{"compound": "P2PdS6", "space_group": "C2, #5", "system": "2D slab, 1 ML", "method": "r2SCAN+D3(BJ)", "cleaving energy [J m⁻²]": 0.3}
{"compound": "InSe3Y", "space_group": "R3m, #160", "system": "2D slab, 1 ML", "method": "PET-MAD-S 1.6+D3(BJ) (machine-learned potential)", "cleaving energy [J m⁻²]": 0.5}